DFT results

Conduction electrons in C6H10N3O6PZn in P-1 was studied in r2SCAN + spin-orbit coupling (remark: The electrons are so heavy that they may hop rather than move in bands, which the calculation assumes), where its Seebeck coefficient S at T = 600 K and doping concentration 1e+18 cm⁻³ equals -756 uV/K, its Seebeck coefficient S at T = 600 K and doping concentration 1e+19 cm⁻³ equals -558 uV/K, its Seebeck coefficient S at T = 600 K and doping concentration 1e+20 cm⁻³ equals -359 uV/K and its Seebeck coefficient S at T = 600 K and doping concentration 1e+21 cm⁻³ equals -160 uV/K.
Within r2SCAN, CSb2Ti4 in Pbam is found to have a plasma energy of 2.82 eV, an rms Fermi velocity ⟨v_F²⟩^(1/2) of 2.81 ×10⁵ m/s, a product of electrical resistivity ρ and carrier mean free path λ of 18.7 ×10⁻¹⁶ Ω m², a min. plasma freq. of 2.14 eV, a largest principal value of ω_p of 3.58 eV and a ρλ along the most favorable axis of 11.3 ×10⁻¹⁶ Ω m².
R3m InGaZnO4(11-20) on Fm-3m LiF(100) was studied in r2SCAN+rVV10, where its work of separation equals 0.534 J/m², its shortest interatomic distance across the interface equals 2.09 Å and its interface dipole potential step ΔV equals 0.345 eV.
P-type transport in Ba9Ge4O in I4/m was studied in r2SCAN + spin-orbit coupling (remark: The undoped crystal's own electrons and holes change the coefficient by 10 μV/K or more up to 10¹⁸ per cm³ at 300 K, up to 10²⁰ at 600 K and up to 10²⁰ at 900 K, and the second set's often at heavier doping and lower temperature too. Those values, of which some even have their sign reversed, hang on the gap, and on giving electrons and holes the same relaxation time. r2SCAN usually makes a gap too narrow. HSE06 gives these bands a gap of 0.39 eV), where its Seebeck coefficient S at T = 900 K and doping concentration 1e+18 cm⁻³ equals -156 uV/K, its Seebeck coefficient S at T = 900 K and doping concentration 1e+19 cm⁻³ equals -134 uV/K, its Seebeck coefficient S at T = 900 K and doping concentration 1e+20 cm⁻³ equals 122 uV/K and its Seebeck coefficient S at T = 900 K and doping concentration 1e+21 cm⁻³ equals 169 uV/K.